| crystal | symmetry | theory | remark | result |
|---|---|---|---|---|
| tetragonal HgS2Zn | #122 | HSE06 + spin-orbit coupling | - | undoped Seebeck coefficient (900 K) -582 μV/K |
| LiNbO3-type O3PbZn | #161 | r2SCAN + spin-orbit coupling | The undoped crystal's own electrons and holes change the coefficient by 10 μV/K or more up to 10¹⁹ per cm³ at 300 K, up to 10²⁰ at 600 K and up to 10²¹ at 900 K, and the second set's often at heavier doping and lower temperature too. Those values, of which some even have their sign reversed, hang on the gap, and on giving electrons and holes the same relaxation time. r2SCAN usually makes a gap too narrow. HSE06 gives these bands a gap of 1.19 eV | undoped Seebeck coefficient (300 K) -292 μV/K; undoped Seebeck coefficient (600 K) -151 μV/K; undoped Seebeck coefficient (900 K) -119 μV/K |
| PbCdO3 | Pnma | r2SCAN + spin-orbit coupling | The undoped crystal's own electrons and holes change the coefficient by 10 μV/K or more up to 10¹⁹ per cm³ at 300 K, up to 10²⁰ at 600 K and up to 10²¹ at 900 K, and the second set's often at heavier doping and lower temperature too. Those values, of which some even have their sign reversed, hang on the gap, and on giving electrons and holes the same relaxation time. r2SCAN usually makes a gap too narrow | undoped Seebeck coefficient (300 K) -234 μV/K; undoped Seebeck coefficient (600 K) -128 μV/K; undoped Seebeck coefficient (900 K) -107 μV/K |
| hexagonal GeYZn | #194 | HSE06 + spin-orbit coupling | - | undoped Seebeck coefficient (a, 600 K) -16 μV/K; undoped Seebeck coefficient (a, 900 K) -23 μV/K; undoped Seebeck coefficient (c, 300 K) -3 μV/K; undoped Seebeck coefficient (c, 600 K) -3 μV/K; undoped Seebeck coefficient (c, 900 K) -2 μV/K |
| monoclinic C9H9Br2CuN2 | #12 | HSE06 + spin-orbit coupling | The electrons are so heavy that they may hop rather than move in bands, which the calculation assumes | undoped Seebeck coefficient (best conducting, 600 K) -763 μV/K; undoped Seebeck coefficient (best conducting, 900 K) -520 μV/K |
| tetragonal BaMgSi | #129 | r2SCAN + spin-orbit coupling | The undoped crystal's own electrons and holes change the coefficient by 10 μV/K or more up to 10²⁰ per cm³ at 300 K, up to 10²⁰ at 600 K and up to 10²¹ at 900 K, and the second set's often at heavier doping and lower temperature too. Those values hang on the overlap, and on giving electrons and holes the same relaxation time. r2SCAN can close a real gap. HSE06 gives these bands no gap | undoped Seebeck coefficient (300 K) 11 μV/K; undoped Seebeck coefficient (600 K) 19 μV/K; undoped Seebeck coefficient (900 K) 22 μV/K |
| ZrAs2 | Pnma | HSE06 + spin-orbit coupling | - | undoped Seebeck coefficient (300 K) -6 μV/K; undoped Seebeck coefficient (600 K) -8 μV/K; undoped Seebeck coefficient (900 K) -7 μV/K |
| CsPt2Se3 | R-3m | r2SCAN + spin-orbit coupling | The undoped crystal's own electrons and holes change the coefficient by 10 μV/K or more up to 10¹⁹ per cm³ at 900 K, and the second set's often at heavier doping and lower temperature too. Those values, of which some even have their sign reversed, hang on the gap, and on giving electrons and holes the same relaxation time. r2SCAN usually makes a gap too narrow. HSE06 gives these bands a gap of 1.59 eV | undoped Seebeck coefficient (a, 600 K) -663 μV/K; undoped Seebeck coefficient (a, 900 K) -484 μV/K; undoped Seebeck coefficient (c, 600 K) -642 μV/K; undoped Seebeck coefficient (c, 900 K) -499 μV/K |
| ZnAlSbTe | R3m | HSE06 + spin-orbit coupling | - | undoped Seebeck coefficient (a, 900 K) -262 μV/K; undoped Seebeck coefficient (c, 900 K) -362 μV/K |
| triclinic LaN3O3SrTa2 | #1 | r2SCAN + spin-orbit coupling | - | undoped Seebeck coefficient (900 K) -322 μV/K |
| RhNb3(PO4)6 | R3 | r2SCAN + spin-orbit coupling | The undoped crystal's own electrons and holes change the coefficient by 10 μV/K or more up to 10¹⁸ per cm³ at 900 K, and the second set's often at heavier doping and lower temperature too. Those values hang on the gap, and on giving electrons and holes the same relaxation time. r2SCAN usually makes a gap too narrow. HSE06 gives these bands a gap of 3.23 eV; The holes are so heavy that they may hop rather than move in bands, which the calculation assumes | undoped Seebeck coefficient (900 K) -1112 μV/K |
| monoclinic MoN3Y | #11 | r2SCAN + spin-orbit coupling | - | undoped Seebeck coefficient (best conducting, 900 K) 494 μV/K; undoped Seebeck coefficient (second, 900 K) -238 μV/K; undoped Seebeck coefficient (third, 900 K) -365 μV/K |